{"compound": "Cd1 F8 Mg3", "space_group": "Cmmm", "system": "neutral Mg vacancy (site 2 of 2), simulation box of 24 atoms", "method": "r2SCAN", "total magnetic moment per cell [Bohr magnetons]": 2, "maximum site-projected spin moment [Bohr magnetons]": 0.376}
{"compound": "B6 Mo1 Zr2", "space_group": "P6/mmm", "system": "Ti-on-Zr substitution, 1/12 substitution", "method": "LDA", "remark": "doubtful: the cells may be in different spin or electronic states, so their differences needn't come from the stated change", "total magnetic moment per cell [Bohr magnetons]": 0.144}
{"compound": "NaSrAs", "space_group": "F-43m", "system": "neutral Na vacancy, 24-atom cell", "method": "r2SCAN+D4", "total magnetic moment per cell [Bohr magnetons]": 1, "maximum site-projected spin moment [Bohr magnetons]": 0.091}
{"compound": "epsilon-FeSi", "system": "Ir-on-Si substitution, 25% Ir substitution", "method": "r2SCAN", "total magnetic moment per cell [Bohr magnetons]": 8.985, "maximum site-projected spin moment [Bohr magnetons]": 2.360}
{"compound": "antifluorite Na2Se", "space_group": "Fm-3m", "system": "neutral Na vacancy, simulation box of 24 atoms", "method": "PBEsol", "total magnetic moment per cell [Bohr magnetons]": 1, "maximum site-projected spin moment [Bohr magnetons]": 0.085}
{"compound": "Al1 B1 Li2 S4", "space_group": "I-4", "system": "Ge-on-B substitution, 1/8 substitution", "method": "SCAN+rVV10", "total magnetic moment per cell [Bohr magnetons]": 0.997, "maximum site-projected spin moment [Bohr magnetons]": 0.212}
{"compound": "K1 La2 O6 Ta1", "space_group": "R3", "system": "Ba-on-K substitution, 1/4 substitution", "method": "r2SCAN", "total magnetic moment per cell [Bohr magnetons]": 1, "maximum site-projected spin moment [Bohr magnetons]": 0.251}
{"compound": "orthorhombic perovskite KMnF3", "space_group": "Pnma", "system": "O-on-F substitution (3-fold site), 4.17% O substitution", "method": "HSE06", "remark": "not the ground state", "total magnetic moment per cell [Bohr magnetons]": 39, "maximum site-projected spin moment [Bohr magnetons]": 4.460}
{"compound": "Mg1 O8 Zn7", "space_group": "R3m", "system": "Sn-on-Zn substitution (site 4 of 7), 1/21 substitution", "method": "PBEsol", "remark": "doubtful", "total magnetic moment per cell [Bohr magnetons]": 0.123, "maximum site-projected spin moment [Bohr magnetons]": 0.022}
{"compound": "C7 Si5 Ti2", "space_group": "R3m", "system": "N-on-C substitution (site 6 of 7), 14.3% N substitution", "method": "LAK", "remark": "doubtful", "total magnetic moment per cell [Bohr magnetons]": 0.309, "maximum site-projected spin moment [Bohr magnetons]": 0.302}
{"compound": "Au1 Na1 O2", "space_group": "P21/m", "system": "neutral Au vacancy, simulation box of 32 atoms", "method": "SCAN", "total magnetic moment per cell [Bohr magnetons]": 3, "maximum site-projected spin moment [Bohr magnetons]": 0.376}
{"compound": "O4 Pb3", "space_group": "Pbam", "system": "Tl-on-Pb substitution (site 1 of 2), 16.7% Tl substitution", "method": "HSE06", "remark": "doubtful", "total magnetic moment per cell [Bohr magnetons]": 0.000, "maximum site-projected spin moment [Bohr magnetons]": 0.000}